vdW-DF-cx gives gamma-N a unit cell volume (4 atoms) of 84.79 Å³ and a volume per atom of 21.20 Å³.

DFT (PBEsol) predicts that SrRuAl2 [Cmcm, orthorhombic] has a unit cell volume of 341.4 Å³, a number of formula units Z of 4 and a volume per atom of 21.34 Å³.

r2SCAN meta-GGA predicts that Nb2CuAl [Pmmm] has a unit cell volume of 62.97 Å³ and a number of formula units Z of 1.

TM predicts that BeCd3STe3 [R3m, rhombohedral] has a unit cell volume (hexagonal axes) of 689.7 Å³, a number of formula units Z of 3 and a volume per atom of 28.74 Å³.

r2SCAN+rVV10 gives C20H18F8I2N4O2 [P-1, triclinic] a unit cell volume of 581.6 Å³ and a number of atoms in the cell of 54.

r2SCAN meta-GGA predicts that MnFeCoRh [F-43m, cubic] has a unit cell volume (16 atoms) of 204.0 Å³ and a volume per atom of 12.75 Å³.

r2SCAN meta-GGA predicts that CuAu2Sn4 [P-1] has a unit cell volume (Z = 1) of 157.7 Å³ and a volume per atom of 22.53 Å³.

r2SCAN+rVV10 predicts that K3Ba2Pd2Cl11 [I4/mmm, tetragonal] has a unit cell volume (36 atoms) of 948.2 Å³.

HSE06 hybrid DFT gives CaNb2In4 [I4/mmm, tetragonal] a unit cell volume of 310.7 Å³ and a number of atoms in the cell of 14.

r2SCAN meta-GGA gives Mg3In2B2 [P-6m2] a unit cell volume of 117.7 Å³ and a number of formula units Z of 1.

PET-OMat-S+D3(BJ) (machine-learned potential) predicts that MgLaNS [P4/mmm, tetragonal] has a unit cell volume (Z = 1) of 74.32 Å³ and a volume per atom of 18.58 Å³.

r2SCAN meta-GGA gives Pd3B2 [Ia-3, cubic] a unit cell volume of 1022 Å³, a number of atoms in the cell of 80 and a volume per atom of 12.77 Å³.

vdW-DF-cx predicts that ordered PtS0.5Se1.5 [P2_1/m, monoclinic] (remark: doubtful: it relaxed to a cell whose proportions differ from the given one's by over 8%) has a unit cell volume (12 atoms) of 247.4 Å³.

r2SCAN meta-GGA gives La2CrRh3As4 [P-4m2, tetragonal] a unit cell volume of 189.2 Å³ and a number of atoms in the cell of 10.

r2SCAN meta-GGA gives Sr2Mg4Si3 [P-62m, hexagonal] a unit cell volume of 853.2 Å³ and a number of atoms in the cell of 36.

r2SCAN meta-GGA gives Cs3LuCl6 [Fm-3m, cubic] a unit cell volume of 1572 Å³ and a number of atoms in the cell of 40.

r2SCAN meta-GGA gives Na2GeOsO6 [P1, triclinic] a unit cell volume of 119.2 Å³ and a number of formula units Z of 1.

r2SCAN+rVV10 gives AgTeS2 [Pmn2_1, orthorhombic] a unit cell volume of 191.8 Å³, a number of atoms in the cell of 8 and a volume per atom of 23.98 Å³.

PET-MAD-S 1.6 (machine-learned potential) gives SnHgSe2 [R3m, rhombohedral] a unit cell volume (hexagonal axes) of 308.0 Å³ and a number of formula units Z of 3.

DFT (PBEsol) gives ordered W0.5Mo0.5 [C2/m, monoclinic] a unit cell volume of 186.1 Å³, a number of atoms in the cell of 12 and a volume per atom of 15.51 Å³.

r2SCAN meta-GGA gives ZrFe5 [F-43m, cubic] a unit cell volume (24 atoms) of 325.2 Å³.

r2SCAN+rVV10 gives Cs6MgCl8 [Fm-3m, cubic] a unit cell volume of 2456 Å³ and a number of atoms in the cell of 60.

r2SCAN+rVV10 predicts that PbHgSe2 [P-6m2, hexagonal] has a unit cell volume of 285.2 Å³, a number of formula units Z of 2 and a volume per atom of 35.65 Å³.

r2SCAN meta-GGA gives defect chalcopyrite HgGa2Se4 [I-4] a unit cell volume of 366.3 Å³ and a number of atoms in the cell of 14.